{"formula": "PbFe5", "sg": "P-3m1", "xc": "PET-OMat-S (machine-learned potential)", "G_VRH [GPa]": 41.88, "aggregate Young's modulus Y (VRH) [GPa]": 111.5, "single-crystal elastic constant C11 [GPa]": 207.0, "single-crystal elastic constant C12 [GPa]": 88.30, "single-crystal elastic constant C13 [GPa]": 63.92, "single-crystal elastic constant C33 [GPa]": 158.2}